When InAlAsSb [Pmm2] is calculated with PBE+D4, the cell volume is 115.0 Å³, the number of formula units Z is 1 and the volume per atom is 28.74 Å³.